Simulation summary

CoZn2In (Pmmn)
functional: r2SCAN+rVV10
bulk modulus B: 95 GPa

CaFe5O7 (Cmcm)
functional: r2SCAN+U
bulk modulus B: 158 GPa

Pd3Zn8 (C2/m)
functional: r2SCAN
bulk modulus B: 133 GPa

TaPt2 (Fd-3m), on the lattice of TaCo2
functional: r2SCAN
bulk modulus B: 786 GPa

ZrNi4P2 (P42/mnm)
functional: r2SCAN
bulk modulus B: 212 GPa

NaIn2I3 (Immm)
functional: GAM
bulk modulus B: 13 GPa

AlVO3 (R3c)
functional: r2SCAN+U
bulk modulus B: 233 GPa

BaSr2CaSb2O (I4mm)
functional: LDA
bulk modulus B: 42 GPa